With hybrid DFT (HSE06), we obtain for the (110) face of half-Heusler DyPtSb (outermost layer DyPtSb, subsurface DyPtSb, from the bulk band edges) (remark: 4f levels left out) a surface electron affinity of 3.02 eV. With DFT (r2SCAN), we obtain for Hf3Rh2Ta (P4/mmm, #123) a unscreened plasma energy of free electrons of 4.81 eV, a least unscreened plasma energy over polarisations of 2.48 eV, a lowest plasmon of 20.13 eV, a plasmonic quality −ε1/ε2 at 633 nm of 0.57, a sunlight absorbed by an opaque piece of 38 % and a daylight through a 10 nm film of 32 %. Calculations on Sc2MgAu4In (R-3m) with DFT (r2SCAN) yield a unscreened plasma energy of free electrons of 4.76 eV, a least unscreened plasma energy over polarisations of 4.63 eV, a lowest plasmon of 11.35 eV, a plasmonic quality −ε1/ε2 at 633 nm of 0.59, a sunlight absorbed by an opaque piece of 34 % and a daylight through a 10 nm film of 39 %. Calculations on AsHoS (Pnma, #62) with DFT (r2SCAN) yield an interband ε2 (3 eV) of 6.4 and an interband ε2 (5 eV) of 10.